Task: estimate the r2SCAN result for AgPt3Si4Sr2 [No. 115].
Answer: minimum platinum–silicon bond distance d_min 2.46 angstrom, minimum silver–silicon bond distance d_min 2.55 angstrom and minimum strontium–silicon bond distance d_min 3.27 angstrom

Task: estimate the r2SCAN result for Sc5Mg4Al [P4/mmm].
Answer: bare intraband plasma frequency ħω_p 3.20 eV, lowest of the three principal unscreened plasma energies 2.92 eV, lowest plasmon energy 12.38 eV, −ε′/ε″ (633 nm) 0.18, solar energy absorption of an opaque layer 41 % and T_lum (film thickness 10 nm) 27 %

Task: estimate the r2SCAN result for the (11-21) surface of CdZn4S5 [P3m1] (remark: may be polar).
Answer: surface energy σ 0.51 J/m^2

Task: estimate the r2SCAN result for B2OsPu [No. 62].
Answer: magnetic moment on the plutonium atom 4.11 μ_B, magnetic moment on the osmium atom -0.21 μ_B and magnetic moment on the boron atom -0.04 μ_B

Task: estimate the r2SCAN result for Co2Ni3 [I4/mmm] (remark: metallic, and in good metals electrons carry most of the heat).
Answer: bulk/shear modulus ratio 2.34, vl 6.17 km/s, shear sound velocity 3.22 km/s, average speed of sound 3.60 km/s, Debye characteristic temperature 488 K and κL,min 1.5 W m-1 K-1

Q: What does r²SCAN+D3(BJ) give for 1T-hafnium(IV) sulfide (under biaxial strain of +1.5% in the (0001) plane)?
A: The lattice parameter a is 3.674 angstrom, the c lattice constant is 5.825 angstrom, the mass per unit volume is 5.916 g/cm^3, the ⟨dNN⟩ is 2.546 angstrom, the smallest first-neighbour distance of sulfur is 2.546 angstrom and the maximum first-shell bond length around sulfur is 2.546 angstrom.
In the lab, unstrained HfS2 (P-3m1) shows a density of 6.03 g/cm³. In the lab, unstrained HfS2 (hexagonal, P-3m1) shows a = 3.63, c = 5.86 Å.

Q: What does r2SCAN give for Pd2ScZr [No. 225]?
A: The bare intraband plasma frequency ħω_p is 5.42 eV, the lowest plasmon energy is 11.19 eV, the −ε′/ε″ (633 nm) is 0.82, the solar energy absorption of an opaque layer is 38 %, the T_lum (film thickness 10 nm) is 55 % and the average imaginary part of the interband relative permittivity (800–2500 nm) is 19.

Task: estimate the r2SCAN result for Au8La3Sn3 [No. 12].
Answer: formation enthalpy -0.69 eV per atom